DFT results

r2SCAN run on LaPdGa4 (Cmcm) finished: reflectivity (450 nm) = 62 %, reflectivity (550 nm) = 65 %, reflectivity (633 nm) = 67 %, reflectivity (650 nm) = 68 %
r2SCAN run on Al4GaRh (No. 141) finished: reflectivity (450 nm) = 54 %, reflectivity (550 nm) = 43 %, reflectivity (633 nm) = 44 %, reflectivity (650 nm) = 46 %